DFT results

We ran r²SCAN on ordered BaSn0.5Ge0.5 [Amm2] and found that its electronic DOS at the Fermi energy is 0.25 per eV per atom.